Simulation summary

r2SCAN run on B2 HfCo (Pm-3m) (remark: not the ground state) finished: cell volume (Z = 1) = 31.63 Å³
r2SCAN run on CaAu3Bi (Cmcm) finished: unit-cell volume (20 atoms) = 468.8 Å³
LDA run on RbAgHgSe2 (I-4m2) finished: volume of the conventional unit cell = 250.9 Å³, number of atoms in the cell = 10, volume per atom = 25.09 Å³
r²SCAN+rVV10 run on Ti2NbSe3Te3 (P3m1) finished: unit cell volume = 221.3 Å³, number of formula units Z = 1, volume per atom = 24.59 Å³
r²SCAN+U run on Mn2OBr2 (I-4m2) finished: volume of the unit cell (Z = 2) = 233.0 Å³, volume per atom = 23.30 Å³
r2SCAN run on Sr3Ga3Ge2TaO14 (P321) finished: volume of the conventional unit cell (23 atoms) = 312.3 Å³, volume per atom = 13.58 Å³
r²SCAN+rVV10 run on W3Cl2F14 (P-1) finished: cell volume = 631.9 Å³, number of atoms in the cell = 38
HSE06 run on Zr2Fe8Si3Ge (Amm2) (remark: doubtful) finished: unit-cell volume = 397.8 Å³, number of formula units Z = 2